Calculated properties

LaFe4Sb12 (Im-3) was studied in r²SCAN, where its V_zz(La) equals 0.00 ×10²¹ V/m², its V_zz(Fe) equals 4.01 ×10²¹ V/m², its (V_xx − V_yy)/V_zz at the Fe site equals 0.00, its V_zz(Sb) equals -17.9 ×10²¹ V/m², its (V_xx − V_yy)/V_zz at the Sb site equals 0.39 and its Sb quadrupolar coupling constant C_Q (absolute value) equals 235 MHz.

Within r²SCAN, strontium zinc oxysulfide (Cmc21) is found to have a V_zz(S) of 5.30 ×10²¹ V/m², a (V_xx − V_yy)/V_zz at the S site of 0.99, a S quadrupolar coupling constant C_Q (absolute value) of 8.90 MHz and a highest nuclear quadrupole resonance frequency of sulfur of 5.13 MHz.

Within r2SCAN+rVV10, KSrCdBr5 (C2/c) is found to have a V_zz(K) of 1.82 ×10²¹ V/m², a (V_xx − V_yy)/V_zz at the K site of 0.16, a K quadrupolar coupling constant C_Q (absolute value) of 2.65 MHz, a highest nuclear quadrupole resonance frequency of potassium of 1.33 MHz, a V_zz(Sr) of -5.04 ×10²¹ V/m² and a (V_xx − V_yy)/V_zz at the Sr site of 0.23.

Within r²SCAN, LaTaNbGe2 (I-4m2) is found to have a V_zz(La) of -9.69 ×10²¹ V/m², a (V_xx − V_yy)/V_zz at the La site of 0.00, a La quadrupolar coupling constant C_Q (absolute value) of 48.3 MHz, a highest nuclear quadrupole resonance frequency of lanthanum of 10.3 MHz, a V_zz(Ta) of 9.75 ×10²¹ V/m² and a (V_xx − V_yy)/V_zz at the Ta site of 0.00.

Within r2SCAN+U, MnSnGeO5 (C2/c) is found to have a V_zz(Ge) of -3.43 ×10²¹ V/m², a (V_xx − V_yy)/V_zz at the Ge site of 0.62, a Ge quadrupolar coupling constant C_Q (absolute value) of 16.2 MHz and a highest nuclear quadrupole resonance frequency of germanium of 2.62 MHz.

Within r²SCAN, Sr2NiRhGa4 (Amm2) is found to have a V_zz(Ni) of -2.81 ×10²¹ V/m², a (V_xx − V_yy)/V_zz at the Ni site of 0.95, a Ni quadrupolar coupling constant C_Q (absolute value) of 11.0 MHz, a highest nuclear quadrupole resonance frequency of nickel of 6.29 MHz, a V_zz(Rh) of 6.53 ×10²¹ V/m² and a (V_xx − V_yy)/V_zz at the Rh site of 0.32.

Within r2SCAN+U, orthorhombic GdMn2O5 is found to have a V_zz(Gd) of 11.9 ×10²¹ V/m², a (V_xx − V_yy)/V_zz at the Gd site of 0.31, a Gd quadrupolar coupling constant C_Q (absolute value) of 365 MHz and a highest nuclear quadrupole resonance frequency of gadolinium of 186 MHz.

La6Ru2PdBr3 (C2/m) was studied in r2SCAN+rVV10, where its V_zz(Ru) equals -7.35 ×10²¹ V/m², its (V_xx − V_yy)/V_zz at the Ru site equals 0.80, its Ru quadrupolar coupling constant C_Q (absolute value) equals 81.8 MHz and its highest nuclear quadrupole resonance frequency of ruthenium equals 22.4 MHz.

BaSc2O(BO3)2 (R32) was studied in r²SCAN, where its V_zz(Ba) equals -4.85 ×10²¹ V/m², its (V_xx − V_yy)/V_zz at the Ba site equals 0.00, its Ba quadrupolar coupling constant C_Q (absolute value) equals 27.7 MHz, its highest nuclear quadrupole resonance frequency of barium equals 13.8 MHz, its V_zz(Sc) equals -5.32 ×10²¹ V/m² and its (V_xx − V_yy)/V_zz at the Sc site equals 0.00.

Within r²SCAN, Sc2FeAl4Si2 (I4/mmm) is found to have a V_zz(Sc) of -0.59 ×10²¹ V/m², a (V_xx − V_yy)/V_zz at the Sc site of 0.02, a Sc quadrupolar coupling constant C_Q (absolute value) of 3.15 MHz, a highest nuclear quadrupole resonance frequency of scandium of 0.676 MHz, a V_zz(Fe) of 4.16 ×10²¹ V/m² and a (V_xx − V_yy)/V_zz at the Fe site of 0.04.

TiCu2Au2 (C2/m) was studied in r²SCAN, where its V_zz(Ti) equals 2.80 ×10²¹ V/m², its (V_xx − V_yy)/V_zz at the Ti site equals 0.76, its Ti quadrupolar coupling constant C_Q (absolute value) equals 16.7 MHz, its highest nuclear quadrupole resonance frequency of titanium equals 3.36 MHz, its V_zz(Cu) equals -2.24 ×10²¹ V/m² and its (V_xx − V_yy)/V_zz at the Cu site equals 0.47.

Within r2SCAN+rVV10, LiPmTe2 (R-3m) is found to have a V_zz(Li) of 0.009 ×10²¹ V/m², a (V_xx − V_yy)/V_zz at the Li site of 0.00, a Li quadrupolar coupling constant C_Q (absolute value) of 0.0091 MHz, a highest nuclear quadrupole resonance frequency of lithium of 0.0045 MHz, a V_zz(Te) of -0.29 ×10²¹ V/m² and a (V_xx − V_yy)/V_zz at the Te site of 0.00.

Sr2Au3InGe4 (P-4m2) was studied in r²SCAN, where its V_zz(Sr) equals 3.06 ×10²¹ V/m², its (V_xx − V_yy)/V_zz at the Sr site equals 0.26, its Sr quadrupolar coupling constant C_Q (absolute value) equals 22.6 MHz, its highest nuclear quadrupole resonance frequency of strontium equals 3.74 MHz, its V_zz(In) equals -8.47 ×10²¹ V/m² and its (V_xx − V_yy)/V_zz at the In site equals 0.00.

Within r²SCAN, La3ZnO6 (Cmc21) is found to have a V_zz(Zn) of 8.18 ×10²¹ V/m², a (V_xx − V_yy)/V_zz at the Zn site of 0.48, a Zn quadrupolar coupling constant C_Q (absolute value) of 24.1 MHz and a highest nuclear quadrupole resonance frequency of zinc of 6.95 MHz.

AcBS3 (Pna21) was studied in r²SCAN, where its V_zz(Ac) equals 15.7 ×10²¹ V/m², its (V_xx − V_yy)/V_zz at the Ac site equals 0.69, its V_zz(B) equals 2.48 ×10²¹ V/m², its (V_xx − V_yy)/V_zz at the B site equals 0.09, its B quadrupolar coupling constant C_Q (absolute value) equals 2.43 MHz and its highest nuclear quadrupole resonance frequency of boron equals 1.22 MHz.

Within r2SCAN+rVV10, C5H10N2O8Zn (P-1) is found to have a V_zz(Zn) of 2.76 ×10²¹ V/m², a (V_xx − V_yy)/V_zz at the Zn site of 0.54, a Zn quadrupolar coupling constant C_Q (absolute value) of 8.14 MHz and a highest nuclear quadrupole resonance frequency of zinc of 2.32 MHz.

MgTa2Pd9 (P4/mmm) was studied in r²SCAN, where its V_zz(Mg) equals 0.18 ×10²¹ V/m², its (V_xx − V_yy)/V_zz at the Mg site equals 0.00, its Mg quadrupolar coupling constant C_Q (absolute value) equals 0.881 MHz and its highest nuclear quadrupole resonance frequency of magnesium equals 0.264 MHz.

Ca2IrPd3Sn4 (P-4m2) was studied in r²SCAN, where its V_zz(Ca) equals 0.60 ×10²¹ V/m², its (V_xx − V_yy)/V_zz at the Ca site equals 0.55, its Ca quadrupolar coupling constant C_Q (absolute value) equals 0.588 MHz and its highest nuclear quadrupole resonance frequency of calcium equals 0.122 MHz.

K2Be2Si6O15 (Cmc21) was studied in r²SCAN, where its V_zz(Be) equals -0.34 ×10²¹ V/m², its (V_xx − V_yy)/V_zz at the Be site equals 0.42, its Be quadrupolar coupling constant C_Q (absolute value) equals 0.440 MHz and its highest nuclear quadrupole resonance frequency of beryllium equals 0.226 MHz.

Within r²SCAN, CaMnCoSi2 (I-4m2) is found to have a V_zz(Ca) of -1.24 ×10²¹ V/m², a (V_xx − V_yy)/V_zz at the Ca site of 0.00, a Ca quadrupolar coupling constant C_Q (absolute value) of 1.23 MHz, a highest nuclear quadrupole resonance frequency of calcium of 0.263 MHz, a V_zz(Mn) of 0.87 ×10²¹ V/m² and a (V_xx − V_yy)/V_zz at the Mn site of 0.00.

Fe2Ni6Pt (C2/m) was studied in r²SCAN, where its V_zz(Fe) equals 0.73 ×10²¹ V/m².

Li2Pd3Ge (P-3m1) was studied in r²SCAN, where its V_zz(Li) equals 0.02 ×10²¹ V/m², its V_zz(Ge) equals -3.59 ×10²¹ V/m², its (V_xx − V_yy)/V_zz at the Ge site equals 0.00, its Ge quadrupolar coupling constant C_Q (absolute value) equals 17.0 MHz and its highest nuclear quadrupole resonance frequency of germanium equals 2.83 MHz.

Sr2Ag4GaAl3 (P-4m2) was studied in r²SCAN, where its V_zz(Sr) equals 1.51 ×10²¹ V/m², its (V_xx − V_yy)/V_zz at the Sr site equals 0.38, its Sr quadrupolar coupling constant C_Q (absolute value) equals 11.1 MHz, its highest nuclear quadrupole resonance frequency of strontium equals 1.83 MHz, its V_zz(Ga) equals -3.05 ×10²¹ V/m² and its (V_xx − V_yy)/V_zz at the Ga site equals 0.00.

BaCr2P2 (I4/mmm) was studied in r²SCAN, where its V_zz(Ba) equals -7.05 ×10²¹ V/m², its (V_xx − V_yy)/V_zz at the Ba site equals 0.00, its Ba quadrupolar coupling constant C_Q (absolute value) equals 40.2 MHz, its highest nuclear quadrupole resonance frequency of barium equals 20.1 MHz, its V_zz(Cr) equals 2.74 ×10²¹ V/m² and its (V_xx − V_yy)/V_zz at the Cr site equals 0.00.

Within r²SCAN, V12Fe3Co (Pmmm) is found to have a V_zz(Co) of 0.22 ×10²¹ V/m², a (V_xx − V_yy)/V_zz at the Co site of 0.85, a Co quadrupolar coupling constant C_Q (absolute value) of 2.24 MHz and a highest nuclear quadrupole resonance frequency of cobalt of 0.444 MHz.

SrPdZn2Ge (Imm2) was studied in r²SCAN, where its V_zz(Sr) equals 1.51 ×10²¹ V/m², its (V_xx − V_yy)/V_zz at the Sr site equals 0.15, its Sr quadrupolar coupling constant C_Q (absolute value) equals 11.1 MHz, its highest nuclear quadrupole resonance frequency of strontium equals 1.85 MHz, its V_zz(Pd) equals 7.50 ×10²¹ V/m² and its (V_xx − V_yy)/V_zz at the Pd site equals 0.83.

Within r²SCAN, Sc2ZrGaC (P4/mmm) is found to have a V_zz(C) of -0.44 ×10²¹ V/m² and a (V_xx − V_yy)/V_zz at the C site of 0.00.

Within r²SCAN, SrIn3 (Cmcm) is found to have a V_zz(Sr) of 1.28 ×10²¹ V/m², a (V_xx − V_yy)/V_zz at the Sr site of 0.43, a Sr quadrupolar coupling constant C_Q (absolute value) of 9.46 MHz and a highest nuclear quadrupole resonance frequency of strontium of 1.55 MHz.

Tl2MnUTe4 (P2/m) was studied in r2SCAN+rVV10, where its V_zz(Mn) equals 1.37 ×10²¹ V/m², its (V_xx − V_yy)/V_zz at the Mn site equals 0.32, its Mn quadrupolar coupling constant C_Q (absolute value) equals 10.9 MHz and its highest nuclear quadrupole resonance frequency of manganese equals 3.21 MHz.

ordered Mg0.125Zn0.875Se (F-43m) was studied in r²SCAN, where its V_zz(Mg) equals 0.00 ×10²¹ V/m².

Within r²SCAN, ordered Rb0.5K0.5PbF3 (Amm2) is found to have a V_zz(Rb) of 7.04 ×10²¹ V/m², a (V_xx − V_yy)/V_zz at the Rb site of 0.69, a Rb quadrupolar coupling constant C_Q (absolute value) of 22.7 MHz, a highest nuclear quadrupole resonance frequency of rubidium of 12.2 MHz, a V_zz(K) of 2.30 ×10²¹ V/m² and a (V_xx − V_yy)/V_zz at the K site of 0.03.

ZrTi3Mn2 (P4/mmm) was studied in r²SCAN, where its V_zz(Zr) equals -7.12 ×10²¹ V/m², its (V_xx − V_yy)/V_zz at the Zr site equals 0.00, its Zr quadrupolar coupling constant C_Q (absolute value) equals 30.3 MHz, its highest nuclear quadrupole resonance frequency of zirconium equals 9.09 MHz, its V_zz(Mn) equals 1.70 ×10²¹ V/m² and its (V_xx − V_yy)/V_zz at the Mn site equals 0.00.